VASP (LDA) predicts that the Cd primary knock-on atom in AlP strained by +0.7% has a threshold displacement energy of 8.92 eV, a minimum electron energy for atomic displacement of 342 keV, an energy stored in the Frenkel pair of 4.79 eV and an activation energy Ea for return to the lattice site of 0.351 eV.

VASP (LDA) gives the In primary knock-on atom in GaP strained by −2% a threshold displacement energy of 14.1 eV, an energy stored in the Frenkel pair of 5.90 eV, an activation energy Ea for return to the lattice site of 0.485 eV and a relaxation volume per defect pair of -7.04 Å³.

VASP (LDA) predicts that the Zn primary knock-on atom in GaP strained by −2.5% has a threshold displacement energy of 7.41 eV, a minimum electron energy for atomic displacement of 187 keV, an energy stored in the Frenkel pair of 4.18 eV and an activation energy Ea for return to the lattice site of 0.363 eV.